Simulation summary

formula  space group  method  energy spacing of the two uppermost valence bands [eV]
Li2SrZnF6  R3  r²SCAN  0.00
Ba5As4  Cmce  r²SCAN+rVV10  0.36
Au(H5O2)(NO3)4·H2O  C2/c  r²SCAN+rVV10  0.00
yttrium sulfide  Ia-3  r²SCAN+rVV10  0.00